First-principles data

Within r2SCAN, LiAcO2 (Cmcm, No. 63) is found to have an energy separation between the two highest valence bands of 0.20 eV.
low gallium albite (NaGaSi3O8) was studied in r2SCAN, where its energy separation between the two highest valence bands equals 0.02 eV.
Within r2SCAN+rVV10, Rb5AgPoO2 (P4/mmm, No. 123) is found to have an energy separation between the two highest valence bands of 0.00 eV.
Within r2SCAN+rVV10, C13H13NOSe (P-1, No. 2) is found to have an energy separation between the two highest valence bands of 0.07 eV.
BaV2O2F8 (P-1, No. 2) was studied in r2SCAN+rVV10, where its energy separation between the two highest valence bands equals 0.03 eV.
Within r2SCAN, ZnInAlS4 (I-4, No. 82) is found to have an energy separation between the two highest valence bands of 0.00 eV.
ThCoBi (F-43m, No. 216) was studied in r2SCAN, where its energy separation between the two highest valence bands equals 0.00 eV.
Within r2SCAN+rVV10, ordered Cs0.625Rb0.375Br (R-3m, No. 166) is found to have an energy separation between the two highest valence bands of 0.00 eV.